DFT results

tetragonal Zr₄CAs₄ [I4/mmm, #139] was studied in PET-OMat-S (machine-learned potential), where its cell volume (18 atoms) equals 477.5 Å³. Within PET-MAD-S 1.6 (machine-learned potential), monoclinic LaGaTeSe [Pm, #6] is found to have a conventional cell volume of 336.2 Å³ and a number of formula units Z of 3. Within DFT-PBEsol, tetragonal KTlH₂F₄ [I422, #97] is found to have a volume of the conventional unit cell (16 atoms) of 230.8 Å³ and a volume per atom of 14.42 Å³. tetragonal MgIn₃ intermetallic [I4/mmm, #139] was studied in DFT-PBE, where its unit-cell volume (Z = 2) equals 203.6 Å³. hexagonal Na₂SeO [P6₃mc, #186] was studied in SevenNet-l3i5 (machine-learned potential), where its unit-cell volume equals 167.4 Å³ and its number of formula units Z equals 2. monoclinic BiGaO₃ (bismuth gallium oxide) [Cm, #8] was studied in DFT-r2SCAN, where its unit-cell volume (10 atoms) equals 130.3 Å³. Within DFT-r2SCAN, hexagonal Sc₂CO [P6₃/mmc, #194] is found to have a volume of the unit cell of 97.20 Å³ and a number of atoms in the cell of 8. trigonal HfZrTiSe₆ (hafnium zirconium titanium selenide) [P312, #149] was studied in HSE06+D3(BJ), where its unit cell volume equals 203.7 Å³ and its number of formula units Z equals 1.